r²SCAN+rVV10 shifted to the HSE06 gap run on Rb2BaCeS4 in #74 finished: refractive index na at 589 nm = 2.61, RI at 589 nm (along b) = 2.28, refractive index nc at 589 nm = 2.62
r²SCAN+rVV10 run on C12H13CuNO3 in #2 finished: E_above_hull = 204 meV/atom, cohesive energy Ec = 4.89 eV/atom, density ρ = 1.67 g/cc
r²SCAN+rVV10 run on amorphous Ta0.62Si0.38O2.31 (remark: a learned potential made the glass; this method failed its lab check; its conductivities tend to be low) finished: 600 K thermal conductivity by the Allen-Feldman (AF) method = 0.767 W/m·K
HSE06 with spin–orbit coupling run on Hg4CdS5 in #156 finished: ni(600 K) = 2.4e+16 cm⁻³, ni(900 K) = 3.9e+17 cm⁻³
r2SCAN run on SrAg6Sb2 in #123 finished: modulus of the antimony nuclear quadrupole coupling e²Qq/h = 353 MHz, highest NQR transition frequency for Sb = 106 MHz
r²SCAN+DMFT at 600 K with a fixed double counting, paramagnetic run on Mg2Co5GeB2 in #127 finished: energy gap from paramagnetic DMFT = 0.0 eV, effective mass enhancement from dynamical mean-field theory = 1.33, instantaneous local moment (DFT+DMFT) = 1.325 Bohr magnetons, DMFT persistent local moment = 0.09 Bohr magnetons
r²SCAN+rVV10 run on La4GaNTe in #63 finished: average QTAIM atomic volume of La = 25.3 Å³, average QTAIM atomic volume of Ga = 40.2 Å³, average QTAIM atomic volume of N = 14.4 Å³, average QTAIM atomic volume of Te = 42.1 Å³
r2SCAN run on Li4CrOsO6 in #5 finished: mean combined spin moment of each Cr atom and the polarization it induces = 2.84 Bohr magnetons, mean combined spin moment of each Os atom and the polarization it induces = 2.81 Bohr magnetons